Calculated properties

Si3Ge (P-4m2, tetragonal); GFN1-xTB (tight binding); unit cell volume: 90.20 Å³; number of formula units Z: 1